Calculated properties

| Compound | Symmetry | Case | Method | Remark | Result |
|---|---|---|---|---|---|
| BaCaAuBi | F-43m | 197Au Mössbauer spectrum | r2SCAN+rVV10 | - | Mössbauer quadrupole splitting of gold 0.00 mm/s |
| amorphous SiO2–Al2O3–ZrO2 (69.4 mol% SiO2, 17.6 mol% Al2O3, 12.9 mol% ZrO2) | - | - | r2SCAN+rVV10 | a learned potential made the glass; the cells have voids | specific heat capacity in the harmonic approximation at 100 K 0.242 J/g·K; specific heat capacity in the harmonic approximation at 150 K 0.385 J/g·K; specific heat capacity in the harmonic approximation at 200 K 0.505 J/g·K; specific heat capacity in the harmonic approximation at 250 K 0.605 J/g·K; specific heat capacity in the harmonic approximation at 300 K 0.688 J/g·K; specific heat capacity in the harmonic approximation at 400 K 0.809 J/g·K |
| ScCu2Si2 | I4/mmm | - | r2SCAN | - | mean atoms-in-molecules (AIM) charge on Sc 1.59 e; mean atoms-in-molecules (AIM) charge on Cu -0.30 e; mean atoms-in-molecules (AIM) charge on Si -0.50 e |
| C16H6CoN10 | P21/c | - | HSE06 | - | theoretical min. direct gap 3.50 eV |
| FeSeS | P21/c | at 600 K | r2SCAN | - | median phonon MFP for thermal transport 31 nm; median speed of heat-carrying phonons 3.7 km s⁻¹; median relaxation time of heat-carrying phonons 8.0 ps |
| Mn0.25Rh0.75Sn2 | I4/mcm | random mixed crystal | r2SCAN | - | average magnitude of the local Rh spin moment (atomic spheres) 0.05 Bohr magnetons; average magnitude of the local Mn spin moment (atomic spheres) 3.58 Bohr magnetons |
| P41212 SiO2(100) on R-3m RbLuO2(10-14) | - | - | r2SCAN+rVV10 | - | d_min (film–substrate) 1.60 Å |
| Tl4La3CeS8 | R-3m | - | r2SCAN+rVV10 | - | atomic volume 29 Å^3/atom |